## beta-platinum(IV) oxide [Pnnm, No. 58], conduction electrons
r²SCAN + SOC results
remark: The undoped crystal's own electrons and holes change the coefficient by 10 μV/K or more up to 10¹⁸ per cm³ at 600 K and up to 10²⁰ at 900 K, and the second set's often at heavier doping and lower temperature too. Those values hang on the gap, and on giving electrons and holes the same relaxation time. r2SCAN usually makes a gap too narrow. HSE06 gives these bands a gap of 2.04 eV
Seebeck coefficient at 300 K (doping 1e+18 per cm³): -729 μV/K
Seebeck coefficient at 300 K (doping 1e+19 per cm³): -531 μV/K
Seebeck coefficient at 300 K (doping 1e+20 per cm³): -338 μV/K
Seebeck coefficient at 300 K (doping 1e+21 per cm³): -168 μV/K

## In2Ge2O7 [Fd-3m]
DFT-HSE06 results
static permittivity: 21.4

## amorphous 72.6SiO2-18.5Sc2O3-5.1Y2O3-3.8Al2O3 (mol%)
DFT-r2SCAN results
remark: a learned potential made the glass
theoretical gap with tail states: 4.359 eV

## monoclinic Ba2RhAu [P21/m, No. 11]
DFT-r2SCAN results
volume: 30.7 Å³ per atom

## rhombohedral LiOsF6 [R-3, No. 148]
DFT-r2SCAN results
Curie Weiss temperature: -11 K

## tetragonal zircon BiVO4 [I41/amd]
SCAN+rVV10 results
theoretical band gap: 2.80 eV

## hexagonal TlNiF3
r²SCAN+U results
energy above hull: 0.0 meV/atom
density: 7.49 g/cm³
formation energy with spin-orbit coupling: -2.135 eV/atom

## triclinic C10H7F2N3O [P-1, No. 2]
r²SCAN+rVV10 results
bulk over shear modulus: 2.90
longitudinal sound speed: 3.57 km/s
transverse sound speed: 1.74 km/s
mean sound speed: 1.95 km/s
Debye temperature: 272 K
minimum lattice thermal conductivity: 0.86 W/(m K)

## tetragonal ScCuBi2 [P4/nmm, No. 129]
DFT-r2SCAN results
resistivity times mean free path along worst axis: 31.9 ×10⁻¹⁶ Ω m²

## monoclinic FrHS2O6F2 [C2/c, No. 15]
DFT-HSE06 results
theoretical least direct gap: 7.57 eV
theoretical band gap with spin-orbit coupling: 7.53 eV
theoretical least direct gap with spin-orbit coupling: 7.53 eV

## monoclinic Li4Ba3Sn8 [C2/m, No. 12]
r²SCAN + SOC results
remark: The undoped crystal's own electrons and holes change the coefficient by 10 μV/K or more up to 10²⁰ per cm³ at 300 K, up to 10²¹ at 600 K and up to 10²¹ at 900 K, and the second set's often at heavier doping and lower temperature too. Those values, of which some even have their sign reversed, hang on the overlap, and on giving electrons and holes the same relaxation time. r2SCAN can close a real gap. HSE06 gives these bands no gap
undoped Seebeck coefficient (300 K): -37 μV/K
undoped Seebeck coefficient (600 K): -45 μV/K
undoped Seebeck coefficient (900 K): -41 μV/K

## rhombohedral Gd3Ag2Al7 [R-3m, No. 166]
DFT-r2SCAN results
log moment slope with log volume: 0.08
hydrostatic bulk modulus: 89.0 GPa